hexagonal Rb2Na4O6 (space group P-6m2, hexagonal) | hybrid DFT (HSE06) | theoretical direct band gap 3.29 eV | crystallographic density Dx 3.21 g/cm^3 | energy relative to competing phases 29 meV/atom